At the hybrid DFT (HSE06) level, the B-Ge pair (B(Si)–Ge(Si)) in beta-silicon nitride (P63/m, no. 176) (remark: some electrons of B_Si–Ge_Si(-3) may be the host's own) shows an E(−/3−) - E_VBM of 5.18 eV and an E_CBM - E(−/3−) of 0.60 eV.
At the r2SCAN+rVV10 with HSE06 band edges level, a native Hg interstitial (Hg(i)) in Hg2GeO4 (Fddd, no. 70) (remark: further charges may be stable) shows an E(2+/0) - E_VBM of 1.92 eV and an E_CBM - E(2+/0) of 0.37 eV.
According to r2SCAN with HSE06 band edges, Hf-site Ho (Ho(Hf)) in m-hafnium oxide (remark: 4f levels left out) has an E(0/−) - E_VBM of 0.76 eV and an E_CBM - E(0/−) of 4.93 eV.
According to r2SCAN with HSE06 band edges, a native O interstitial (O(i)) in β-tellurium trioxide has an E(+/0) - E_VBM of 2.54 eV and an E_CBM - E(+/0) of 0.39 eV.
At the hybrid DFT (HSE06) level, Ta-site Ga (Ga(Ta)) in glassy Ta0.2857O0.7143 (mean over sites) (remark: this method failed its lab check; a learned potential made the glass; the carrier often lies away from the defect; often metastable) shows an E(3−/4−) - E_VBM of 4.69 eV and an E_CBM - E(3−/4−) of 0.20 eV.
According to hybrid DFT (HSE06), interstitial Cu (Cu(i)) in wurtzite beryllium oxide (remark: further charges may be stable) has an E(0/−) - E_VBM of 7.37 eV and an E_CBM - E(0/−) of 2.21 eV.
At the r2SCAN+rVV10 with HSE06 band edges level, interstitial As in InAlAs2 (R3m) shows an E(0/−) - E_VBM of 0.72 eV and an E_CBM - E(0/−) of 0.67 eV.
At the hybrid DFT (HSE06) level, a Zn vacancy (V(Zn)) in ordered Cd0.25Zn0.75Te (P-43m, no. 215) shows an E(−/2−) - E_VBM of 0.48 eV and an E_CBM - E(−/2−) of 1.56 eV.
At the hybrid DFT (HSE06) level, an Ag vacancy (V(Ag)) in AgHg2GaS4 (I-42m, no. 121) (remark: further charges may be stable) shows an E(+/−) - E_VBM of 0.33 eV and an E_CBM - E(+/−) of 0.86 eV.
At the hybrid DFT (HSE06) level, the Ge-O pair (Ge(Si)–O(C)) in 4H-silicon carbide (P63mc, no. 186) shows an E(2+/+) - E_VBM of 1.85 eV, an E_CBM - E(2+/+) of 1.29 eV, an E(+/0) - E_VBM of 2.19 eV and an E_CBM - E(+/0) of 0.95 eV.
According to r2SCAN with HSE06 band edges, a native O interstitial (O(i)) in barium zirconate (R-3c, no. 167) (remark: further charges may be stable) has an E(0/2−) - E_VBM of 2.53 eV and an E_CBM - E(0/2−) of 2.17 eV.
According to PBE0, the Ge-Mg pair (Ge(Al)–Mg(Al)) in sapphire (alumina) (remark: some electrons of Ge_Al–Mg_Al(-3) may be the host's own) has an E(2−/3−) - E_VBM of 8.46 eV.
At the r2SCAN with HSE06 band edges level, interstitial Cr in cubic Sc2O3 (Ia-3) (remark: further charges may be stable) shows an E(5+/4+) - E_VBM of 0.05 eV, an E_CBM - E(5+/4+) of 5.65 eV, an E(4+/3+) - E_VBM of 0.57 eV and an E_CBM - E(4+/3+) of 5.12 eV.
According to r2SCAN+rVV10 with HSE06 band edges, a P vacancy (V(P)) in C2H10N2O6P2Zn2 (P21/c, no. 14) has an E(−/2−) - E_VBM of 3.79 eV, an E_CBM - E(−/2−) of 3.31 eV, an E(2−/3−) - E_VBM of 4.90 eV and an E_CBM - E(2−/3−) of 2.19 eV.
At the r2SCAN with HSE06 band edges level, Sn-site Sb (Sb(Sn)) in Sr2Sn (Pnma, no. 62) shows an E(+/0) - E_VBM of 0.58 eV and an E_CBM - E(+/0) of 0.01 eV.
At the DD-RSH-CAM level, La-site Mg (Mg(La)) in La2SnS5 (Pbam, no. 55) shows an E(0/−) - E_VBM of 0.01 eV and an E_CBM - E(0/−) of 0.63 eV.